r2SCAN run on Th4Cm3O14 in #12 finished: unit cell volume (42 atoms) = 588.8 Å³
PET-OMat-S (machine-learned potential) run on Pb1 Ta8 in #139 finished: unit cell volume (18 atoms) = 342.2 Å³, volume per atom = 19.01 Å³